Calculated properties

When Y2AuB2 (Cmmm) is calculated with DFT-r2SCAN, the ⟨q_Bader⟩(Y) is 1.65 e, the ⟨q_Bader⟩(Au) is -1.38 e and the ⟨q_Bader⟩(B) is -0.96 e.
We ran DFT-r2SCAN on CuPdOSe (P4/nmm) and found that its heat of formation is -0.10 eV per atom.
When holes in elpasolite Cs2F6NaY (Fm-3m) is calculated with HSE06 with spin–orbit coupling (remark: The holes are so heavy that they may hop rather than move in bands, which the calculation assumes), the maximum power factor divided by relaxation time at 300 K is 14 ×10¹⁰ W/(m K² s), the maximum power factor divided by relaxation time at 600 K is 18 ×10¹⁰ W/(m K² s) and the maximum power factor divided by relaxation time at 900 K is 18 ×10¹⁰ W/(m K² s).
We ran r2SCAN+rVV10 shifted to the HSE06 gap on Na2S6Sn2Zn (Fdd2) and found that its refractive index in the long-wavelength limit is 2.19, its ε_∞ is 4.80, its real refractive index (589 nm) is 2.31, its static electronic birefringence is 0.027, its Δn(589 nm) is 0.039 and its V_d is 12.